Computed values

r²SCAN run on Na4Ga2S5 [#14] finished: average net Bader charge per Na atom = 0.87 e, average net Bader charge per Ga atom = 1.30 e, average net Bader charge per S atom = -1.21 e
r²SCAN run on Rh3Pt5 [#65] finished: average net Bader charge per Rh atom = 0.23 e, average net Bader charge per Pt atom = -0.14 e
r²SCAN run on CaCoAs [#129] finished: average net Bader charge per Ca atom = 1.33 e, average net Bader charge per Co atom = 0.08 e, average net Bader charge per As atom = -1.41 e
r2SCAN+U run on SrCoTeO6 [#5] finished: average net Bader charge per Sr atom = 1.72 e, average net Bader charge per Co atom = 1.70 e, average net Bader charge per Te atom = 3.40 e, average net Bader charge per O atom = -1.14 e
r2SCAN+U run on Ag6CoF12 [#2] finished: average net Bader charge per Ag atom = 1.06 e, average net Bader charge per Co atom = 1.97 e, average net Bader charge per F atom = -0.70 e
r²SCAN run on La2PdPtO6 [C2/m] finished: average net Bader charge per La atom = 2.14 e, average net Bader charge per Pd atom = 0.85 e, average net Bader charge per Pt atom = 1.56 e, average net Bader charge per O atom = -1.12 e
r²SCAN run on Nd6N3S4Cl [#62] finished: average net Bader charge per Nd atom = 1.92 e, average net Bader charge per N atom = -1.74 e, average net Bader charge per S atom = -1.35 e, average net Bader charge per Cl atom = -0.84 e
r²SCAN run on Ag3ZnGa2 [Pmmn] finished: average net Bader charge per Ag atom = -0.17 e, average net Bader charge per Zn atom = 0.23 e, average net Bader charge per Ga atom = 0.14 e
r²SCAN run on Ni6ZnGe [P-6m2] finished: average net Bader charge per Ni atom = -0.08 e, average net Bader charge per Zn atom = 0.31 e, average net Bader charge per Ge atom = 0.16 e
r2SCAN+U run on Ca3Co2O7 [#9] finished: average net Bader charge per Ca atom = 1.59 e, average net Bader charge per Co atom = 1.70 e, average net Bader charge per O atom = -1.17 e
r2SCAN+U run on Cs2LiMo3F12 [#166] finished: average net Bader charge per Cs atom = 0.95 e, average net Bader charge per Li atom = 0.93 e, average net Bader charge per Mo atom = 2.17 e, average net Bader charge per F atom = -0.78 e
r²SCAN run on Mn2Rh3In [#65] finished: average net Bader charge per Mn atom = 0.83 e, average net Bader charge per Rh atom = -0.77 e, average net Bader charge per In atom = 0.65 e
r²SCAN run on CsCuBeS2 [Cmme] finished: average net Bader charge per Cs atom = 0.81 e, average net Bader charge per Cu atom = 0.36 e, average net Bader charge per Be atom = 1.68 e, average net Bader charge per S atom = -1.42 e
r²SCAN run on Sc4Ni2PdAu [R-3m] finished: average net Bader charge per Sc atom = 1.57 e, average net Bader charge per Ni atom = -1.28 e, average net Bader charge per Pd atom = -1.77 e, average net Bader charge per Au atom = -1.92 e
r²SCAN run on La3CuGa3 [#12] finished: average net Bader charge per La atom = 1.31 e, average net Bader charge per Cu atom = -0.68 e, average net Bader charge per Ga atom = -1.09 e
r²SCAN run on Y4Ag3Al [#123] finished: average net Bader charge per Y atom = 1.54 e, average net Bader charge per Ag atom = -1.57 e, average net Bader charge per Al atom = -1.47 e